Simulation summary

compound; space group; case; method; remark; result; measured
Pd3Ag5; Cmmm; -; DFT (r2SCAN); -; "plasma frequency ω_p 6.70 eV; rms electron group velocity at E_F 10.2 ×10⁵ m/s; figure of merit ρ_0λ 11.4 ×10⁻¹⁶ Ω m²; ω_p,min 6.67 eV; largest principal value of ω_p 6.73 eV; ρ × λ (best axis) 11.0 ×10⁻¹⁶ Ω m²"; -
AuPd4Ca5; P4/mmm; -; DFT (r2SCAN); -; "plasma frequency ω_p 4.60 eV; rms electron group velocity at E_F 6.86 ×10⁵ m/s; figure of merit ρ_0λ 18.6 ×10⁻¹⁶ Ω m²; ω_p,min 4.38 eV; largest principal value of ω_p 4.71 eV; ρ × λ (best axis) 17.5 ×10⁻¹⁶ Ω m²"; -
Pb13SbSn2S16; P1; -; DFT (PBEsol); -; calculated E_gap (HOMO-LUMO) 0.000 eV; -
β-Si3N4; P63/m; Hf_{Si}–B_{Si}; hybrid DFT (HSE06); -; "binding energy of the complex for B_{Si} (q = 0) + Hf_{Si} (q = 0) -> (B_{Si}-Hf_{Si}) (q = 0) (energy released on pairing) 0.48 eV; binding energy of the complex for B_{Si} (q = -1) + Hf_{Si} (q = 0) -> (B_{Si}-Hf_{Si}) (q = -1) (energy released on pairing) 0.38 eV"; -
In2Ba3Ge4; C2/m; -; DFT (PBEsol); -; "D(E) averaged from about 0.2 eV below to about 0.2 eV above E_F 0.158 states/eV per atom; G_Hill 26.31 GPa; Hill Young's modulus E_H 65.84 GPa; VRH Poisson's ratio 0.251; polycrystalline longitudinal elastic wave velocity v_l 3.596 km s⁻¹; transverse sound velocity v_t of the polycrystalline aggregate 2.073 km s⁻¹"; -
CdMg3; P63/mmc; -; DFT (r2SCAN); -; cohesion energy 1.63 eV per atom; -
Ti2AlN(0001) (P63/mmc)/Ca5P3O12F(0001) (P63/m) interface; -; -; r2SCAN+rVV10; -; "minimum interfacial distance 2.12 Å; interfacial dipole 3.28 eV"; -
CrMo5Nb6; Immm; -; DFT (r2SCAN); -; "Nb 4d projected DOS at the Fermi level (states/eV per Nb atom) 0.44; Mo 4d projected DOS at the Fermi level (states/eV per Mo atom) 0.53; Cr 3d projected DOS at the Fermi level (states/eV per Cr atom) 0.81"; -
ErScO2Te; P21/m; -; DFT (r2SCAN); -; CBM effective mass 0.79 m_e; -
Ti2GeSi3; C2221; O_{i}; DFT (r2SCAN); -; change in total magnetization of the cell upon insertion of one O atom 0.00 μB; -
Sr3SeF3; R-3; -; DFT (r2SCAN); -; electron population outside the atomic regions per formula unit 0.45; -
η-Mn3N2; I4/mmm; dilute Al solute; DFT (r2SCAN); "it replaces Mn; with a chemical potential of -0.29 eV for the replaced atom"; impurity solution energy relative to its pure element -0.88 eV; -
GaNi2Y2; Cmmm; -; DFT (r2SCAN); -; "Y 4d projected DOS at the Fermi level (states/eV per Y atom) 0.49; Ni 3d projected DOS at the Fermi level (states/eV per Ni atom) 0.40; Ga 4s projected DOS at the Fermi level (states/eV per Ga atom) 0.035; Ga 4p projected DOS at the Fermi level (states/eV per Ga atom) 0.48"; -
Ni3CuZn2; P4/mmm; -; DFT (r2SCAN); -; formation energy from the elements -0.1 eV per atom; -
zinc-blende GaAs; F-43m; C_{Ga}; DD-RSH-CAM; -; "(+/0) thermodynamic transition level above the valence band edge 1.06 eV; (+/0) thermodynamic transition level below the conduction band edge 0.47 eV; (0/−) thermodynamic transition level above the valence band edge 1.38 eV; (0/−) thermodynamic transition level below the conduction band edge 0.15 eV"; "GaAs (F-43m): defect level below the conduction band = 0.006 eV (for C, donor, Ga site), defect level below the conduction band = 5.913 meV (for C, donor, Ga site, low temperature), defect level above the valence band = 26.7 meV, or 0.0267 eV (for C, acceptor); GaAs (zincblende, F-43m): defect level above the valence band = 0.026 eV (for C, acceptor)"
Zn5S4Te; I-4m2; -; rev-vdW-DF2; -; θ_D from the mean sound velocity 301.2 K; -
Y4Si2O7S3; I41/amd; Y vacancy, site 16h at 0 0.01 0.34; r2SCAN with HSE06 band edges; further charges may be stable; "ZPL of the conduction-band-to-defect transition (initial charge state -2) 2.39 eV; reorganisation energy λ for electron capture by a centre of charge -2 0.81 eV; average vibrational quantum for electron capture by a centre of charge -2 57 meV; S (Huang–Rhys, lower bound) for e⁻ capture at q = -2 14.3; classical electron capture barrier for charge state -2 0.76 eV; luminescence band maximum for radiative capture of an electron by the defect with charge -2 1.58 eV"; -
MoAlO4; Cmmm; at 300 K; r2SCAN+U; -; "κ_lat 22 W/m-K; lattice thermal conductivity κ_pure of isotopically pure material 22 W/m-K; phonon thermal conductivity κ_ph in grains of size 100 nm 14 W/m-K; lattice heat diffusivity 7.5 mm²/s; isochoric volumetric heat capacity 2.91 MJ/(m³ K); heat-capacity-weighted mean anharmonic linewidth relative to frequency (%) 1.6"; -
(010) NiBaF4 surface; Cmc21; F-terminated, with F and Ba beneath; r2SCAN+U; -; local magnetic moment of the topmost Ni atoms 1.72 μB; -
Bi2Ca2SrBaO; I4mm; -; vdW-DF3-opt2; -; θ_D from the mean sound velocity 228.1 K; -
Be2TeSe; I-42d; H_{i}, in the growth that favours it most; r2SCAN with HSE06 band edges; -; "ΔE_f(q = +1) with the Fermi energy at the VBM 1.28 eV; ΔE_f(q = -1) with the Fermi energy at the VBM 3.50 eV"; -
Nb3Fe8In; P3m1; -; DFT (r2SCAN); -; "log-log slope of magnetic moment versus volume 1.27; bulk modulus 154 GPa"; -
IrN2; P21/c; +1.2% biaxial strain in the (010) plane; CHGNet 0.3.0 (machine-learned potential); doubtful; V/N 9 Å³/atom; -
Ga8Ag3; Pm-3m; -; DFT (r2SCAN); -; "V_zz at the Ag nucleus 4.21 ×10²¹ V/m²; asymmetry parameter η of the Ag EFG tensor 0.00; V_zz at the Ga nucleus 2.67 ×10²¹ V/m²; asymmetry parameter η of the Ga EFG tensor 0.00; Ga quadrupolar coupling constant C_Q (absolute value) 11.0 MHz; highest Ga NQR frequency 5.51 MHz"; -
ZrSiSe; P4/nmm; -; DFT (r2SCAN); -; "plasma frequency along the a axis 2.4 eV; c-axis plasma frequency 1.2 eV"; -
Co9V3Si4; Pm-3m; -; DFT (PBEsol); -; "largest site-resolved magnetic moment 1.33 μB; magnetization 0.73 T; Fermi-level spin polarization magnitude 2 %; E(lowest non-FM order) − E(FM) 7 meV per magnetic atom"; -
CrAsO4; Pnma; Cr 2p3/2 core level; hybrid DFT (HSE06); -; binding energy relative to the valence band maximum 573.63 eV; -
Na2SiTeO6; R3; -; DFT (PBEsol); -; low-frequency dielectric constant 8; -
Sn2Sb2Te4S; P-3m1; -; r2SCAN + SOC; The undoped crystal's own electrons and holes change the coefficient by 10 μV/K or more up to 10¹⁸ per cm³ at 300 K, up to 10¹⁹ at 600 K and up to 10²⁰ at 900 K, and the second set's often at heavier doping and lower temperature too. Those values hang on the gap, and on giving electrons and holes the same relaxation time. r2SCAN usually makes a gap too narrow. HSE06 gives these bands a gap of 0.11 eV; "intrinsic carrier concentration at 300 K 2.7e+17 per cm³; intrinsic carrier concentration at 600 K 3.3e+18 per cm³; intrinsic carrier concentration at 900 K 1.6e+19 per cm³"; -
(101) Ga6VTi surface; P4/mmm; -; r2SCAN+rVV10; -; E_surf 1.6 J/m^2; -
CoHf4P; P4/mcc; -; DFT (r2SCAN); -; "a-axis length 6.293 Å; c 5.369 Å; mass density 12.56 g cm⁻³; mean NN distance 2.667 Å; minimum first-shell coordination distance d_min of Hf 2.664 Å; maximum first-shell bond length around hafnium 3.435 Å"; -
Zr2ON2; P1; -; DFT (r2SCAN); -; "B/G ratio 2.13; longitudinal elastic wave velocity (v_l) 7.73 km s⁻¹; transverse speed of sound 4.16 km s⁻¹; average sound speed v_avg 4.64 km s⁻¹; θ_Debye 587 K; minimum lattice thermal conductivity κ_min 1.6 W/m-K"; -